Calculated properties

Crystal  Space group  Method  Result
Ni2ZrS4  Cmmm  r²SCAN  cell volume (Z = 2) 245.1 Å³
calcium gold silicide (Ca2Au3Si)  R-3m, no. 166  HISS  cell volume (hexagonal axes, Z = 3) 364.0 Å³; volume per atom 20.22 Å³
intermetallic V3Al  P4/mmm, no. 123  r²SCAN  cell volume (Z = 4) 227.8 Å³
BiSeBr  P21/m  rev-vdW-DF2  cell volume 191.4 Å³; number of formula units Z 2